Calculated properties

Formula & Space group & Theory & Calculated E$_{onset}$ − E$_{g}$ [eV] & Direct-transition absorption onset at α = 10 × 10⁴ cm⁻¹ [eV] & α$_{direct}$ at λ = 589 nm [per μm] & η$_{max}$ of an ideal 0.5 μm thick solar cell (direct transitions only) [%] \\
\hline
Sr$_{2}$CoN$_{2}$ & C2/m, monoclinic & r²SCAN shifted to the HSE06 gap & 0.21 & 2.33 & 1.2 & 20.4 \\
Na3Bi2CrSe6 & C2/m & r²SCAN+rVV10 shifted to the HSE06 gap & 0.24 & 2.67 & 2.4 & 23.5 \\